Computed values

We ran r²SCAN on Pd$_6$Se (palladium selenide) [No. 62] and found that its conventional cell volume is 446.6 Å³ and its number of atoms in the cell is 28.
When intermetallic TiNbAl$_2$ [No. 31] is calculated with r²SCAN-L, the conventional cell volume (Z = 2) is 130.0 Å³.
When PdCu3 [P63/mmc] is calculated with r²SCAN+rVV10, the conventional cell volume is 98.30 Å³ and the number of formula units Z is 2.
We ran HSE06+D3 on C6H4BrNO [P21] and found that its conventional cell volume is 330.0 Å³ and its number of atoms in the cell is 26.
We ran GGA-PBEsol on Bi2 Ge1 S2 Te2 [No. 44] and found that its conventional cell volume is 404.2 Å³ and its number of atoms in the cell is 14.
When PrInSe$_2$ (praseodymium indium selenide) [No. 38] is calculated with SevenNet-0 (machine-learned potential), the conventional cell volume (8 atoms) is 219.0 Å³ and the volume per atom is 27.38 Å³.
When intermetallic Sc$_2$Pd [No. 62] is calculated with r²SCAN, the conventional cell volume (Z = 4) is 245.5 Å³ and the volume per atom is 20.46 Å³.
When PbTe [P63/mmc] is calculated with GFN1-xTB (tight binding), the conventional cell volume is 120.5 Å³ and the number of atoms in the cell is 4.
We ran r²SCAN on Hf1 N6 Rb1 Sc2 Ti2 [No. 164] and found that its conventional cell volume is 143.2 Å³ and its number of atoms in the cell is 12.
We ran r²SCAN+D4 on GeSiSe3 [P21/c] and found that its conventional cell volume is 516.8 Å³ and its number of formula units Z is 4.
We ran r²SCAN on Ca$_3$Rh$_2$P$_3$ (calcium rhodium phosphide) [No. 63] and found that its conventional cell volume is 613.4 Å³ and its number of formula units Z is 4.
When Bi1 Sb1 Te3 [No. 166] is calculated with SevenNet-0+D3(BJ) (machine-learned potential), the conventional cell volume (hexagonal axes, Z = 6) is 973.1 Å³.